Computed values

compound	symmetry	case	theory	remark	result
AgVSe2	Pbcm	-	DFT (r2SCAN)	-	occupation n_4d per Ag atom 9.8; mean energy of the filled silver 4d states measured from the valence band edge -4.45 eV; occupation n_3d per V atom 3.8; mean energy of the filled vanadium 3d states measured from the valence band edge -1.88 eV; occupation n_4p per Se atom 4.6; mean energy of the filled selenium 4p states measured from the valence band edge -3.54 eV
Mo2FeBaO8	No. 12	-	r2SCAN+U	-	onset of opposite-spin states below the top of the valence band 1.51 eV; CBM offset between the two spin channels 0.37 eV
PuK3Se4	No. 13	-	r2SCAN+rVV10	-	total magnetic moment per atom 0.00 μB/atom
α-AlF3	R-3c	S on F's site	r2SCAN with HSE06 band edges	further charges may be stable	full width at half maximum of the emission band at 300 K for hole capture at charge -1 0.81 eV
UCa2K3Te6	No. 12	-	r2SCAN+rVV10	-	centroid of the phonon DOS 108 1/cm; Debye temperature θ_D from the average phonon frequency 206 K; widest gap in the phonon density of states 0 1/cm; E_ZPE 20.0 meV per atom; c_V(298 K) 0.243 J g⁻¹ K⁻¹
Cu2InAlTe4	I-4	-	hybrid DFT (HSE06)	-	computed band gap 1.55 eV
ordered Cs0.4Rb0.6Br	No. 12	native cesium interstitial (Cs_i)	r2SCAN+rVV10 with HSE06 band edges	-	charge-state transition level (+1/0) referenced to the VBM 4.99 eV; donor ionization energy (+1/0) 0.21 eV
Nb4InTe8	No. 44	-	r2SCAN+rVV10	-	saturation magnetic polarisation J_s 0.032 T